Simulation summary

SCAN run on TaCo₄Cu (space group No. 216) finished: total spin moment per formula unit = 5.54 μB
r2SCAN run on NiPd₂Te₂ (space group No. 115) finished: total spin moment per formula unit = 0.00 μB
PBE run on PtAu (space group No. 6) finished: total spin moment per formula unit = 0.00 μB
r2SCAN run on Li₃NiCu₅Ge₃ (space group No. 156) finished: total spin moment per formula unit = 0.00 μB
r2SCAN run on CaGe(BO₃)₂ (space group No. 148) finished: total spin moment per formula unit = 0.00 μB
r2SCAN run on HfFeAl (space group P-62m) finished: total spin moment per formula unit = 0.29 μB
BEEF-vdW run on Li₁₅Cu₈Si₆ (space group No. 147) finished: total spin moment per formula unit = 0.00 μB
r2SCAN run on AlPO4 (space group C2) finished: total spin moment per formula unit = 0.00 μB